DFT results

1. Cu2Hg2SnSe5 in P21212: r2SCAN+rVV10 computed band gap 0.00 eV
2. GeOHBr in P1̄, no. 2: r2SCAN+rVV10 density 3.98 g/cm³, energy above competing phases 47 meV/atom, cohesive energy 3.61 eV/atom
3. Ce₃CI₅ in P1̄, no. 2: HSE computed band gap 0.66 eV
4. Cs2WOCl5 in I4mm: r2SCAN+U+rVV10 electron density of states mass 6.2 m_e, effective density of conduction states at 300 K 3.9e+20 per cm³, distance to the next conduction band of its spin 0.01 eV, hole mass 11 m_e, hole density of states mass 6.4 m_e, effective density of valence states at 300 K 4.1e+20 per cm³
5. VTiGeN in P3̄m1, no. 164: r2SCAN + spin-orbit coupling magnetic anisotropy constant -0.058 MJ/m³, magnetic anisotropy energy -0.018 meV per magnetic atom
6. intermetallic Ti₄Mo₃Rh in Pmmm, no. 47: r²SCAN states at the Fermi level 1.16 per eV per atom
7. intermetallic Ta₆Mo₂Os in C2/m, no. 12: r²SCAN states at the Fermi level per eV per atom of its element (Ta 5d) 0.37, states at the Fermi level per eV per atom of its element (Mo 4d) 0.31, states at the Fermi level per eV per atom of its element (Os 5d) 0.19
8. C₆H₇ClO₃ in Pnma, no. 62: r2SCAN + spin-orbit coupling valence spin splitting 0.00 meV, valence spin splitting coefficient α 0.00 eV Å, conduction spin splitting 0.00 meV, conduction spin splitting coefficient α 0.00 eV Å
9. intermetallic AcHg₂In in Cmcm, no. 63: r2SCAN+rVV10 net magnetic moment 0.00 μB/atom
10. thallium gallium aluminum arsenide (TlGa₂AlAs₄) in I4̄2m, no. 121: PET-OMAD-S (machine-learned potential) lowest optical phonon at the zone centre (negative if imaginary) 45.95 cm⁻¹
11. yttrium gallium sulfide (Y₃GaS₆) in Cmc2₁, no. 36, Zr_Y center, Wyck. 4a, frac. coords. 0 0.1 0: r2SCAN with HSE06 band edges zero phonon line (hole capture at charge 0) 2.44 eV, relaxation energy (hole capture at charge 0) 0.29 eV, mean phonon energy (hole capture at charge 0) 35 meV, lower bound on the Huang Rhys factor (hole capture at charge 0) 8.3, classical barrier to nonradiative capture (hole capture at charge 0) 3.99 eV, emission peak if radiative (hole capture at charge 0) 2.15 eV
12. yttrium indium oxide (Y₃InO) in P1, no. 1: r2SCAN+rVV10 elastic constant (C44) 30.3 GPa, elastic constant (C55) 30.0 GPa, elastic constant (C66) 36.4 GPa, elastic constant (C14) 8.6 GPa, elastic constant (C15) -6.8 GPa, elastic constant (C16) -5.3 GPa
13. Ga-jadeite (GaNaSi₂O₆), calculated at 600 K: r²SCAN cubic forces at classical thermal displacements percent of harmonic 19, four phonon percent of heat carrying phonons scattering 16, tunnelling percent of conductivity 22
14. SnZn₂SiN₄ in Pmn2₁, no. 31: r²SCAN (remark: signs depend on the cell's orientation) second-harmonic coefficient (d33) 4.36 pm/V, second-harmonic coefficient (d31) -0.26 pm/V, second-harmonic coefficient (d32) -0.09 pm/V
15. AgYBaSe₂S in Cmcm, no. 63: r2SCAN+rVV10 rms displacement at 298 K (Y, a) 0.083 Å, rms displacement at 298 K (Y, b) 0.096 Å, rms displacement at 298 K (Y, c) 0.084 Å, rms displacement at 298 K (Se, a) 0.095 Å, rms displacement at 298 K (Se, b) 0.093 Å, rms displacement at 298 K (Se, c) 0.095 Å
16. FeSi-type RuSi in P213: DD-RSH-CAM with spin-orbit coupling computed excess of the least direct gap over the band gap by DD-RSH-CAM 0.10 eV
17. Cd2TeS in P-4m2, holes: r2SCAN + spin-orbit coupling (remark: The undoped crystal's own electrons and holes change the coefficient by 10 μV/K or more up to 10¹⁸ per cm³ at 900 K, and the second set's often at heavier doping and lower temperature too. Those values hang on the gap, and on giving electrons and holes the same relaxation time. r2SCAN usually makes a gap too narrow. HSE06 gives these bands a gap of 1.15 eV) Seebeck coefficient at 600 K (doping 1e+18 per cm³) 545 μV/K, Seebeck coefficient at 600 K (doping 1e+19 per cm³) 354 μV/K, Seebeck coefficient at 600 K (doping 1e+20 per cm³) 202 μV/K, Seebeck coefficient at 600 K (doping 1e+21 per cm³) 113 μV/K
18. ZrCuSiAs-type ZnLaAsO in P4/nmm, no. 129, (101) facet, As-terminated, with ZnO beneath: r²SCAN filled surface states above valence top 0.13 eV, tensile surface stress averaged over directions 0.9 N/m
19. strontium zinc bismuth phosphide (Sr₂ZnBiP) in P2₁/m, no. 11, calculated at 300 K: r2SCAN+rVV10 median speed (heat carriers along the best direction) 1.5 km/s, median lifetime (heat carriers along the best direction) 13 ps
20. intermetallic LaYRhIr in F4̄3m, no. 216: r²SCAN colour CIELAB (L*) 75, colour CIELAB (a*) 1, colour CIELAB (b*) 4, colour CIELAB (C*) 4
21. ZrTe2 in R-3m, +2.4% uniaxial strain along [11-20]: r2SCAN+D3(BJ) lattice constant c 20.80 Å, density 5.916 g/cm³, mean distance to the nearest neighbour 2.899 Å, shortest distance from Te to its first shell of neighbours 2.899 Å, longest distance from Te to its first shell of neighbours 2.917 Å, mean transverse strain -0.490 %; vs observed: unstrained ZrTe2 (P-3m1): density 6.38 g/cm³
22. YSc2Ga3N6 in P-3m1: PET-OMat-S (machine-learned potential) formation energy -0.90 eV/atom
23. KMnVBr6 in C2/c: r2SCAN+U+rVV10 nearest neighbours (V–Br) 2.54 Å, nearest neighbours (Mn–Br) 2.67 Å, nearest neighbours (K–Br) 3.21 Å
24. BiIn2GaS6 in P21/m, electrons: HSE06 + spin-orbit coupling Seebeck coefficient at 900 K (doping 1e+18 per cm³) -644 μV/K, Seebeck coefficient at 900 K (doping 1e+19 per cm³) -446 μV/K, Seebeck coefficient at 900 K (doping 1e+20 per cm³) -252 μV/K, Seebeck coefficient at 900 K (doping 1e+21 per cm³) -95 μV/K